Simulation summary

Within r²SCAN+rVV10, a-Si0.62Mg0.17Ba0.11Al0.1O1.215N0.304 (remark: a learned potential made the glass) is found to have a mass density of 3.11 g/cm³.

Sc7Cl12 (R-3) was studied in r2SCAN, where its heat of formation equals -2.09 eV atom⁻¹.

Within PBEsol, zirconium nickel germanide (ZrNiGe) (P4/nmm, #129) is found to have a DOS near EF (about ±0.4 eV) of 0.597 states/eV per atom.

cubic indium(III) oxide was studied in r²SCAN+rVV10, where its bulk modulus B equals 174 GPa. Measurements on In2O3 (Ia-3) find a bulk modulus of 178.9 GPa (cubic).

Zn substituting for P in a sheet of AgP2VS6 (1 in 4) was studied in r2SCAN (remark: not the ground state), where its total magnetization of the cell equals 2.998 μ_B and its maximum site-projected spin moment equals 1.668 μ_B.

Within EV93, Pb2SnSTeSe (Cmcm, #63) is found to have an electron effective mass m* of 0.23 mₑ.

Hf2Ru3Sn intermetallic (P4/mmm, #123) was studied in r2SCAN, where its interband part of Im ε(ω) at a photon energy of 3 eV equals 20 and its interband part of Im ε(ω) at a photon energy of 5 eV equals 12.

Within r²SCAN+rVV10 shifted to the HSE06 gap, C14H14Cl2N2OZn (P-1) is found to have a n∞ of 1.88, a high-frequency dielectric constant of 3.53, a refractive index at a wavelength of 589 nm of 2.04, an optical anisotropy Δn in the long-wavelength limit of 0.577, an optical birefringence at 589 nm of 0.888 and an optical absorption edge at 1 μm⁻¹ (direct transitions only) of 2.81 eV.

Within r2SCAN, YRh2Au intermetallic (P4/mmm, #123) is found to have a net magnetic moment μ of 0.21 μB/atom.

ordered Rb0.5Cs0.5Br (R-3m, #166) was studied in r²SCAN0+SOC, where its volume equals 44.8 Å³ per atom.

zinc manganese chromium selenide (Zn3MnCr8Se16) (R3m, #160) was studied in r2SCAN, where its E_hull equals 0.0 meV per atom, its E_coh equals 3.59 eV atom⁻¹ and its ρ equals 5.43 g/cm³.

Within dielectric-dependent PBE0, the GaN–amorphous BaO interface (remark: a learned potential made the glass) is found to have a computed insulator band gap of 3.70 eV.